HfO2-SiO2-La2O3 glass (26 mol% SiO2 and 4.2 mol% La2O3, balance HfO2) by r2SCAN+rVV10 (remark: a learned potential made the glass) => mass density 7.326 g/cc, tensile modulus 115.088 GPa, average cation coordination number 5.778, bond length averaged over all bonds 2.058 Å, formation energy relative to the pure elements -3.523 eV atom⁻¹